Mg$_2$Cd$_2$ZnS$_5$ (#8) by PBEsol => cell volume V 452.7 Å³, number of formula units Z 2
cubic antiperovskite Ca$_3$SnO by PBEsol => cell volume V 109.2 Å³, number of formula units Z 1
Rb$_2$CuPo$_2$ (#72) by PET-MAD-S 1.6 (machine-learned potential) => cell volume V (Z = 4) 792.5 Å³
GeC (#44) by HSE06 => cell volume V (Z = 6) 144.8 Å³, volume per atom 12.07 Å³
K2NiF4-type Ba$_2$SnO$_4$ by optB88-vdW => cell volume V (Z = 2) 241.4 Å³
tetragonal PdO by PBEsol => cell volume V 49.71 Å³, number of formula units Z 2
MoPtNi2 (I-4m2) by r2SCAN => cell volume V (8 atoms) 102.6 Å³
U$_2$Hf$_6$N$_7$ (#225) by r2SCAN => cell volume V 784.8 Å³, number of atoms in the cell 60
C$_{11}$H$_{11}$N$_5$O$_5$ (#2) by r2SCAN+rVV10 => cell volume V (64 atoms) 576.0 Å³
Cu$_2$ZnSiTe$_4$ (#121) by HSE06+D3 => cell volume V (Z = 2) 408.2 Å³, volume per atom 25.51 Å³
InAl$_4$P$_4$Sb (#160) by r2SCAN => cell volume V (hexagonal axes, 30 atoms) 694.7 Å³
In3Al2GaN6 (P31m) by PBEsol => cell volume V 156.7 Å³, number of formula units Z 1, volume per atom 13.06 Å³
NaIrS$_2$ (#164) by r2SCAN+rVV10 => cell volume V 70.60 Å³, number of atoms in the cell 4, volume per atom 17.65 Å³
ZrRuRhGa (F-43m) by revTPSS => cell volume V 242.9 Å³, number of atoms in the cell 16, volume per atom 15.18 Å³
HfSe$_2$ (#194) by PBE+D3(BJ) => cell volume V 145.0 Å³, number of formula units Z 2
ZrZnBi (#139) by PET-OMat-S (machine-learned potential) => cell volume V (Z = 4) 277.7 Å³
α-cristobalite SiO$_2$ by Vashishta (force field) => cell volume V 162.5 Å³, number of formula units Z 4
KRh2Te2 (I4/mmm) by r2SCAN => cell volume V 252.3 Å³, number of formula units Z 2, volume per atom 25.23 Å³
zinc-blende BP by PBE => cell volume V (8 atoms) 94.26 Å³
Sc2MnAuC (P4/mmm) by PBEsol (remark: not the ground state) => cell volume V (5 atoms) 75.40 Å³
L12 Fe3Pd (Pm-3m) by SevenNet-0 (machine-learned potential) => cell volume V 52.01 Å³, number of atoms in the cell 4, volume per atom 13.00 Å³
Mn$_2$Co$_2$GeSi (#11) by r2SCAN => cell volume V 149.9 Å³, number of atoms in the cell 12
Nb$_6$AsP$_5$ (#44) by MACE-MPA-0 (machine-learned potential) => cell volume V 380.6 Å³, number of formula units Z 2
Hf$_2$ZrTiO$_8$ (#111) by LAK => cell volume V 131.7 Å³, number of formula units Z 1